First-principles data

## Mn4Mg2S5Se [No. 156]
DFT-PBE results
conventional cell volume: 278.1 Å³
number of atoms in the cell: 12

## Lu8C3N [No. 166]
PET-MAD-S 1.6 (machine-learned potential) results
conventional cell volume (hexagonal axes, 36 atoms): 729.1 Å³

## Cu5Li2S5 [No. 160]
DFT-r2SCAN results
conventional cell volume (hexagonal axes, 72 atoms): 1143 Å³

## Sn2Ag2Sr [No. 59]
DFT (LDA) results
conventional cell volume (10 atoms): 239.0 Å³
volume per atom: 23.90 Å³